Calculated properties

At the PBEsol+DMFT level, MnCo2In3 (P4/mmm) shows a largest screened d-shell local moment in the paramagnetic phase of 3.144 Bohr magnetons and a largest instantaneous d-electron local moment of 3.367 Bohr magnetons. According to PBEsol+DMFT, Fe_{Cu} in chalcopyrite copper thiogallate (substituted fraction x = 1/8) has a largest screened d-shell local moment in the paramagnetic phase of 2.792 Bohr magnetons and a largest instantaneous d-electron local moment of 2.864 Bohr magnetons. According to PBEsol+DMFT, Vac_{V}[0] (next to 1 S and 5 Se) in Mo2V2S5Se3 (Pm) (simulation box of 24 atoms) has a largest screened d-shell local moment in the paramagnetic phase of 0.258 Bohr magnetons and a largest instantaneous d-electron local moment of 1.827 Bohr magnetons. According to PBEsol+DMFT, rutile vanadium(IV) oxide has a largest screened d-shell local moment in the paramagnetic phase of 0.647 Bohr magnetons, a largest instantaneous d-electron local moment of 1.572 Bohr magnetons and a mass enhancement m*/m of 2.012. According to PBEsol+DMFT, WRu4NiAl2 (R-3m) (-2.4% biaxial strain parallel to (10-10)) has a largest screened d-shell local moment in the paramagnetic phase of 0.218 Bohr magnetons, a largest instantaneous d-electron local moment of 1.460 Bohr magnetons and a mass enhancement m*/m of 1.331. According to PBEsol+DMFT, MnCo2InN (P4/mmm) (-1.6% uniaxial strain parallel to [001]) has a largest screened d-shell local moment in the paramagnetic phase of 2.515 Bohr magnetons and a largest instantaneous d-electron local moment of 2.938 Bohr magnetons. According to PBEsol+DMFT, Co3Pd2Ni3 (P3m1) has a largest screened d-shell local moment in the paramagnetic phase of 1.324 Bohr magnetons, a largest instantaneous d-electron local moment of 1.789 Bohr magnetons and a mass enhancement m*/m of 2.850. According to PBEsol+DMFT, Ti2InN (R3m) has a largest screened d-shell local moment in the paramagnetic phase of 0.130 Bohr magnetons, a largest instantaneous d-electron local moment of 1.564 Bohr magnetons and a mass enhancement m*/m of 1.199. According to PBEsol+DMFT, a slab cut parallel to the (110) plane of MnRhTe (roughly 11 angstroms thick, using the ordered phase's crystallographic axes, outermost manganese atoms replaced by nickel) has a largest screened d-shell local moment in the paramagnetic phase of 3.821 Bohr magnetons and a largest instantaneous d-electron local moment of 3.931 Bohr magnetons. At the PBEsol+DMFT level, CaScNi2As2 (P-3m1) shows a largest screened d-shell local moment in the paramagnetic phase of 0.079 Bohr magnetons, a largest instantaneous d-electron local moment of 0.944 Bohr magnetons and a mass enhancement m*/m of 1.276. At the PBEsol+DMFT level, Zn_{Cu} (site 4 of 4) in Co2PtCu4Al3 (P3m1) (substituted fraction x = 1/12) shows a largest screened d-shell local moment in the paramagnetic phase of 0.852 Bohr magnetons and a largest instantaneous d-electron local moment of 1.544 Bohr magnetons. At the PBEsol+DMFT level, Ni2InSn (P-6m2) shows a largest screened d-shell local moment in the paramagnetic phase of 0.034 Bohr magnetons, a largest instantaneous d-electron local moment of 0.969 Bohr magnetons and a mass enhancement m*/m of 1.204.